DFT results

When Pt8Rh3Ni2 (space group P-1) is calculated with r²SCAN, the electrons per atom (filled shells, Ni 3d) is 8.7, the band centre from the Fermi level (filled shells, Ni 3d) is -2.24 eV, the electrons per atom (filled shells, Rh 4d) is 8.2, the band centre from the Fermi level (filled shells, Rh 4d) is -2.76 eV, the electrons per atom (filled shells, Pt 5d) is 8.9 and the band centre from the Fermi level (filled shells, Pt 5d) is -3.64 eV.